Computed values

Within DFT (r2SCAN), trigonal Hf4Ga2CN in #164 is found to have a mean atomic volume of 15.8 Å3/atom.
monoclinic ordered In0.5Ga1.5O3 in #8 (at a temperature of 600 K) was studied in DFT (r2SCAN), where its frequency at which the normalised accumulated lattice thermal conductivity reaches 50% equals 75 cm^-1 and its frequency at which the normalised accumulated lattice thermal conductivity reaches 90% equals 258 cm^-1.